Crystal  Space group  Method  Density of electronic states g(E) within roughly 0.2 eV on either side of the Fermi level [states/eV per atom]  Mean Fermi velocity ⟨v_F⟩ [10⁵ m/s]  Direction-averaged ω_p [eV]  ab-plane unscreened plasma frequency [eV]  Free-carrier plasma energy in the c direction [eV]  Product of resistivity and electron mean free path, averaged over directions [10⁻¹⁶ Ω m²]
ZnCu  P-6m2  DFT-r2SCAN  0.290  10.64  8.942  8.693  9.420  7.417